Task: estimate the PET-OMat-S (machine-learned potential) result for InN$_3$ScY in Imm2.
Answer: unit cell volume 157.6 Å³, number of atoms in the cell 12 and volume per atom 13.13 Å³

Q: What does GGA-PBEsol give for Nb3Au in Pm-3n?
A: The unit cell volume is 138.2 Å³ and the number of formula units Z is 2.

Task: estimate the GGA-PBEsol result for pyrite-type RuS$_2$ in Pa$\bar{3}$.
Answer: unit cell volume 173.7 Å³ and number of atoms in the cell 12

Q: What does GAM give for Bi$_2$Mg$_6$NP in Fm$\bar{3}$m?
A: The unit-cell volume is 827.7 Å³ and the number of atoms in the cell is 40.